First-principles data

Formula  Symmetry  Case  Theory  Result
BC3Lu3  No. 63  -  r2SCAN  wavelength (dip in reflectance) 420 nm; reflectance (dip in reflectance) 28 %
Bi2BrErO4  No. 123  electrons in the conduction band  r²SCAN+SOC  Seebeck coefficient at 600 K (doping 1e+18 per cm³) -431 μV/K; Seebeck coefficient at 600 K (doping 1e+19 per cm³) -239 μV/K; Seebeck coefficient at 600 K (doping 1e+20 per cm³) -86 μV/K
ZnBeS2  I-42d  -  r2SCAN  bulk modulus 88 GPa
K3O8PtTl3  No. 166  -  r2SCAN  energy above hull 0.0 meV/atom; cohesive energy 3.61 eV/atom; density 7.21 g/cm³; formation energy with spin-orbit coupling -1.118 eV/atom